Simulation summary

According to r2SCAN, quasi-harmonic to first order, at constant pressure, with the electrons' part, if any, NiLa$_2$N$_2$ in #139 has a r2SCAN-calculated heat capacity Cp at room temperature of 111.0 J/(mol K).
At the r2SCAN, quasi-harmonic to first order, at constant pressure, with the electrons' part, if any level, WAlO$_4$ in #12 shows a r2SCAN-calculated heat capacity Cp at room temperature of 103.2 J/(mol K).
According to r2SCAN+rVV10, quasi-harmonic to first order, at constant pressure, with the electrons' part, if any, Bi$_2$YLi$_3$ in #164 has a r2SCAN-calculated heat capacity Cp at room temperature of 141.0 J/(mol K).
According to r2SCAN, quasi-harmonic to first order, at constant pressure, with the electrons' part, if any, AlSbO$_4$ in #13 has a r2SCAN-calculated heat capacity Cp at room temperature of 102.6 J/(mol K).
According to r2SCAN, quasi-harmonic to first order, at constant pressure, with the electrons' part, if any, Al$_3$Re$_2$W$_2$ in #139 has a r2SCAN-calculated heat capacity Cp at room temperature of 160.3 J/(mol K).
At the r2SCAN, quasi-harmonic to first order, at constant pressure, with the electrons' part, if any level, MgCaSi in #129 shows a r2SCAN-calculated heat capacity Cp at room temperature of 70.2 J/(mol K).
According to r2SCAN, quasi-harmonic to first order, at constant pressure, with the electrons' part, if any, Be2GeO4 in I-4 has a r2SCAN-calculated heat capacity Cp at room temperature of 103.6 J/(mol K).
At the r2SCAN, quasi-harmonic to first order, at constant pressure, with the electrons' part, if any level, LuZrO3F in P21 shows a r2SCAN-calculated heat capacity Cp at room temperature of 120.0 J/(mol K).
At the r2SCAN, quasi-harmonic to first order, at constant pressure, with the electrons' part, if any level, PuFeAl2 in Cmcm shows a r2SCAN-calculated heat capacity Cp at room temperature of 95.2 J/(mol K).
According to r2SCAN, quasi-harmonic to first order, at constant pressure, with the electrons' part, if any, ReNiBa$_2$O$_6$ in #225 has a r2SCAN-calculated heat capacity Cp at room temperature of 217 J/(mol K).
At the r2SCAN, quasi-harmonic to first order, at constant pressure, with the electrons' part, if any level, TiZn$_2$O$_4$ in #95 shows a r2SCAN-calculated heat capacity Cp at room temperature of 139.3 J/(mol K). Experimentally, TiZn2O4 (Fd-3m) has a heat capacity of 137.3 J/(mol K) (298.15 K).
According to r2SCAN+rVV10, quasi-harmonic to first order, at constant pressure, with the electrons' part, if any, AlInO$_3$ in #194 has a r2SCAN-calculated heat capacity Cp at room temperature of 90.5 J/(mol K).
According to r2SCAN, quasi-harmonic to first order, at constant pressure, with the electrons' part, if any, PKU-5 (Al4B6O15) has a r2SCAN-calculated heat capacity Cp at room temperature of 340 J/(mol K).
According to r2SCAN, quasi-harmonic to first order, at constant pressure, with the electrons' part, if any, NiMgO$_3$ in #148 has a r2SCAN-calculated heat capacity Cp at room temperature of 87.5 J/(mol K).
According to r2SCAN, quasi-harmonic to first order, at constant pressure, with the electrons' part, if any, Sc$_5$Si$_2$Te$_2$ in #64 has a r2SCAN-calculated heat capacity Cp at room temperature of 216.9 J/(mol K).
At the r2SCAN, quasi-harmonic to first order, at constant pressure, with the electrons' part, if any level, ZnNi$_2$Si$_2$ in #164 shows a r2SCAN-calculated heat capacity Cp at room temperature of 114.5 J/(mol K).
At the r2SCAN, quasi-harmonic to first order, at constant pressure, with the electrons' part, if any level, BeNiMn$_2$ in #129 shows a r2SCAN-calculated heat capacity Cp at room temperature of 90.0 J/(mol K).
According to r2SCAN, quasi-harmonic to first order, at constant pressure, with the electrons' part, if any, BiPdCa in #62 has a r2SCAN-calculated heat capacity Cp at room temperature of 75.9 J/(mol K).
According to r2SCAN+rVV10, quasi-harmonic to first order, at constant pressure, with the electrons' part, if any, NaSbTe$_2$ in #166 has a r2SCAN-calculated heat capacity Cp at room temperature of 101.2 J/(mol K).
At the r2SCAN, quasi-harmonic to first order, at constant pressure, with the electrons' part, if any level, chalcopyrite CuAlS2 in I-42d shows a r2SCAN-calculated heat capacity Cp at room temperature of 87.2 J/(mol K).
At the r2SCAN, quasi-harmonic to first order, at constant pressure, with the electrons' part, if any level, NbTi$_5$O$_{12}$ in #12 shows a r2SCAN-calculated heat capacity Cp at room temperature of 356 J/(mol K).
According to r2SCAN+rVV10, quasi-harmonic to first order, at constant pressure, with the electrons' part, if any, ordered InSb$_{0.25}$As$_{0.75}$ in #215 has a r2SCAN-calculated heat capacity Cp at room temperature of 47.8 J/(mol K).
According to r2SCAN, quasi-harmonic to first order, at constant pressure, with the electrons' part, if any, YRhB$_2$O$_6$ in #148 has a r2SCAN-calculated heat capacity Cp at room temperature of 156 J/(mol K).
At the r2SCAN+rVV10, quasi-harmonic to first order, at constant pressure, with the electrons' part, if any level, BiLiSe$_2$ in #166 shows a r2SCAN-calculated heat capacity Cp at room temperature of 101.6 J/(mol K).